Simulation summary

Within r2SCAN, monoclinic FeCu2P2 (space group #12) is found to have a unit-cell volume of 137.5 Å³ and a number of atoms in the cell of 10.
Within HSE12, Ta3ZrW2 (space group P4/mmm) is found to have a unit-cell volume (Z = 1) of 108.0 Å³ and a volume per atom of 18.01 Å³.
hexagonal Hf2Fe3Si (space group #194) was studied in PBE, where its unit-cell volume (Z = 2) equals 169.2 Å³.
Within r2SCAN, cubic Ti4CN3 (space group #221) is found to have a unit-cell volume (8 atoms) of 76.96 Å³.
Within PBEsol, monoclinic Co3In2Bi2 (space group #12) is found to have a unit-cell volume (14 atoms) of 257.6 Å³.
CuAl2-type RhZr2 was studied in HSE06, where its unit-cell volume (12 atoms) equals 239.2 Å³.
Zr2NiPb (space group P21/m) was studied in r2SCAN, where its unit-cell volume equals 165.5 Å³, its number of formula units Z equals 2 and its volume per atom equals 20.69 Å³.
Within LDA, LiMgAl4 (space group F-43m) is found to have a unit-cell volume of 430.1 Å³ and a number of formula units Z of 4.
Within PW91, tetragonal WO3 (space group #129) is found to have a unit-cell volume of 114.8 Å³ and a number of formula units Z of 2.
orthorhombic Pb2AsTaO6 (space group #38) was studied in PBEsol, where its unit-cell volume equals 291.0 Å³, its number of formula units Z equals 2 and its volume per atom equals 14.55 Å³.
orthorhombic TiTaO4 (space group #65) was studied in RPBE, where its unit-cell volume (12 atoms) equals 139.9 Å³.
Within PBEsol, monoclinic B4N3P (space group #8) is found to have a unit-cell volume of 115.6 Å³ and a number of formula units Z of 2.
Within PBE, ScAlGa2N4 (space group R3m) is found to have a unit-cell volume (hexagonal axes, 24 atoms) of 236.8 Å³ and a volume per atom of 9.866 Å³.
hexagonal Ru3Pt (space group #187) was studied in PBEsol, where its unit-cell volume (8 atoms) equals 109.9 Å³.
orthorhombic Au2CdGeSe2Te2 (space group #42) was studied in r2SCAN, where its unit-cell volume equals 921.9 Å³, its number of atoms in the cell equals 32 and its volume per atom equals 28.81 Å³.
Within r2SCAN, Ir is found to have a unit-cell volume of 56.80 Å³ and a number of atoms in the cell of 4.
Within HSEsol, orthorhombic Co9Al2Ga (space group #71) (remark: doubtful: the cell isn't fully relaxed) is found to have a unit-cell volume (24 atoms) of 272.7 Å³.
Within r2SCAN+rVV10, monoclinic Cd3Zn5Br16 (space group #5) is found to have a unit-cell volume of 2890 Å³, a number of formula units Z of 4 and a volume per atom of 30.10 Å³.
monoclinic Y11ScIn12S36 (space group #6) was studied in HSE06+D3, where its unit-cell volume (Z = 1) equals 1555 Å³.
monoclinic PtCl2Br2 (space group #10) was studied in rVV10, where its unit-cell volume (5 atoms) equals 123.6 Å³ and its volume per atom equals 24.72 Å³.
Within r2SCAN+rVV10, hexagonal LaCu2Al3 (space group #191) is found to have a unit-cell volume of 104.8 Å³ and a number of atoms in the cell of 6.
cubic NaNpF6 (space group #225) was studied in r2SCAN, where its unit-cell volume (32 atoms) equals 655.4 Å³.
Within HSE06, PtO (space group P42/mmc) is found to have a unit-cell volume of 50.92 Å³, a number of formula units Z of 2 and a volume per atom of 12.73 Å³.
trigonal AgAuCuSn (space group #156) was studied in PET-OMAD-S (machine-learned potential), where its unit-cell volume (4 atoms) equals 76.25 Å³.